Calculated properties

We ran r²SCAN on TiTa3S6 (space group P6322) and found that its volume of the unit cell (Z = 2) is 361.0 Å³ and its volume per atom is 18.05 Å³.
We ran GGA-PBEsol on Al2CoRh (space group P4/mmm) and found that its unit cell volume (4 atoms) is 49.32 Å³.